HSE06 with r2SCAN's spin-orbit shift predicts that 1L-PtTeSe/1L-PtSe2 has a theoretical E_g(bottom layer) of 1.741 eV and a theoretical E_g(top layer) of 1.131 eV.
HSE06 with r2SCAN's spin-orbit shift gives 1L-PtSe2/1L-GaSe a theoretical E_g(bottom layer) of 2.98 eV and a theoretical E_g(top layer) of 1.74 eV.
HSE06 with r2SCAN's spin-orbit shift gives AlOCl on GeS a theoretical E_g(bottom layer) of 2.38 eV and a theoretical E_g(top layer) of 7.51 eV.